{"compound": "Ga2AlInS6", "space_group": "Cm", "method": "rMS-RPBEl", "cell volume V [Å³]": 418.9, "number of formula units Z": 2}
{"compound": "TaCo2ScO6", "space_group": "R3", "method": "PET-OMat-S (machine-learned potential)", "cell volume (hexagonal axes, Z = 3) [Å³]": 340.5}
{"compound": "STO", "space_group": "P4mm", "method": "r2SCAN meta-GGA", "cell volume V [Å³]": 59.76, "number of formula units Z": 1}
{"compound": "GaAu4Pt2", "space_group": "P4/mmm", "method": "r2SCAN meta-GGA", "volume of the conventional unit cell (Z = 2) [Å³]": 229.0}
{"compound": "K4Cu3H2As4O16", "space_group": "P2_1/c", "method": "r2SCAN meta-GGA", "unit cell volume (Z = 2) [Å³]": 806.2}
{"compound": "AgCa5Cl12", "space_group": "C2/m", "method": "r²SCAN+rVV10", "unit cell volume (36 atoms) [Å³]": 966.6}
{"compound": "Cd2STe", "space_group": "I-42d", "method": "DFT (PBEsol)", "unit cell volume [Å³]": 464.6, "number of atoms in the cell": 16}
{"compound": "Ga3P2As", "space_group": "P3m1", "method": "PBEsol+D3(BJ)", "volume of the unit cell (6 atoms) [Å³]": 125.1}
{"compound": "NbIr3", "space_group": "Pm-3m", "method": "r²SCAN+rVV10", "volume of the unit cell [Å³]": 59.60, "number of atoms in the cell": 4}
{"compound": "Ba(N3)2", "space_group": "P21/m", "method": "PBE+D3", "unit-cell volume (14 atoms) [Å³]": 228.8}
{"compound": "ScY2LaTe4", "space_group": "P2/m", "method": "r²SCAN+rVV10", "volume of the conventional unit cell (8 atoms) [Å³]": 234.5}
{"compound": "ZrLaGe", "space_group": "Fmmm", "method": "DFT (PBEsol)", "volume of the unit cell (Z = 8) [Å³]": 585.2, "volume per atom [Å³]": 24.38}
{"compound": "Mg2Ca2LiB3N6", "space_group": "Fmmm", "method": "DFT (PBEsol)", "unit cell volume (Z = 4) [Å³]": 625.9, "volume per atom [Å³]": 11.18}
{"compound": "Ag2CdMgCs2S4", "space_group": "C222", "method": "HSE06 hybrid DFT", "cell volume [Å³]": 578.5, "number of formula units Z": 2, "volume per atom [Å³]": 28.93}
{"compound": "LiHfCoSn", "space_group": "F-43m", "method": "r²SCAN+rVV10", "unit cell volume [Å³]": 238.7, "number of formula units Z": 4, "volume per atom [Å³]": 14.92}
{"compound": "Ge2Se3", "space_group": "P2_1/c", "method": "r²SCAN+rVV10", "unit-cell volume (Z = 4) [Å³]": 554.0, "volume per atom [Å³]": 27.70}
{"compound": "SnPb3Se4", "space_group": "P4/mmm", "method": "GFN1-xTB (tight binding)", "volume of the unit cell [Å³]": 200.0, "number of atoms in the cell": 8, "volume per atom [Å³]": 25.00}
{"compound": "AgCd", "space_group": "Pm-3m", "method": "PET-OMAD-S (machine-learned potential)", "cell volume V (Z = 1) [Å³]": 36.20}
{"compound": "CuPt-type Ga2AsSb", "method": "PET-MAD-S 1.6 (machine-learned potential)", "cell volume (hexagonal axes) [Å³]": 310.1, "number of atoms in the cell": 12}
{"compound": "Al5Cu", "space_group": "P2/m", "method": "EAM (force field)", "cell volume [Å³]": 87.17, "number of atoms in the cell": 6}
{"compound": "AuLaO2", "space_group": "P6_3/mmc", "method": "r2SCAN meta-GGA", "cell volume (8 atoms) [Å³]": 155.1, "volume per atom [Å³]": 19.39}
{"compound": "Mg2CdZnTe3Se", "space_group": "Pmm2", "method": "HSE06 hybrid DFT", "conventional cell volume [Å³]": 247.7, "number of atoms in the cell": 8, "volume per atom [Å³]": 30.96}
{"compound": "Mo3Ni", "space_group": "Pm-3m", "method": "EAM (force field)", "cell volume [Å³]": 63.27, "number of formula units Z": 1}
{"compound": "Be3HgMgS5", "space_group": "R3m", "method": "PET-OMat-S (machine-learned potential)", "unit-cell volume (hexagonal axes, Z = 3) [Å³]": 548.0}
{"compound": "tetraindium triselenide", "space_group": "Pnnm", "method": "AM05", "cell volume V (Z = 4) [Å³]": 769.2, "volume per atom [Å³]": 27.47}
{"compound": "InSc3YN5", "space_group": "Imm2", "method": "r2SCAN meta-GGA", "unit cell volume (Z = 2) [Å³]": 246.1}
{"compound": "CdGe2Br6", "space_group": "C2/m", "method": "r²SCAN+rVV10", "unit cell volume [Å³]": 523.5, "number of formula units Z": 2, "volume per atom [Å³]": 29.09}
{"compound": "TaN", "space_group": "P63/mmc", "method": "DFT (PBEsol)", "volume of the conventional unit cell (4 atoms) [Å³]": 41.84}
{"compound": "zinc-blende boron nitride", "method": "rev-vdW-DF2", "volume of the unit cell [Å³]": 47.53, "number of atoms in the cell": 8}
{"compound": "Ba3AsPS8", "space_group": "P3m1", "method": "DFT-LDA", "unit cell volume (Z = 1) [Å³]": 316.9, "volume per atom [Å³]": 24.38}
{"compound": "MgZnY", "space_group": "P-62m", "method": "WC", "unit cell volume (9 atoms) [Å³]": 205.2, "volume per atom [Å³]": 22.80}
{"compound": "3C-silicon carbide", "method": "DFT-LDA", "conventional cell volume (8 atoms) [Å³]": 81.98}